r2SCAN+U predicts that BaMnCr2O8 (space group P-3m1) has a volume of 15.9 Å³/atom. DFT (r2SCAN) predicts that ZrNi4 (space group C2/m, no. 12) has a volume of 12.5 Å³/atom. DFT (r2SCAN) gives LaPd2In2 (space group P21/m) a volume of 23.0 Å³/atom. r2SCAN+U+rVV10 gives KTi2Cl7 (space group P2_1/m, no. 11) a volume of 24.9 Å³/atom.